Task: estimate the r²SCAN+rVV10 with HSE06 band edges result for GeSb2Te4 (0001) covered by Ag2BaS2 (0001).
Answer: valence band offset of Ag2BaS2 with respect to GeSb2Te4 -0.480 eV and conduction band offset of Ag2BaS2 with respect to GeSb2Te4 1.28 eV

Q: What does r²SCAN+rVV10 with HSE06 band edges give for hexagonal GaN (11-20) covered by GaP (100)?
A: The valence band offset of GaP with respect to GaN is 0.871 eV and the conduction band offset of GaP with respect to GaN is -0.116 eV.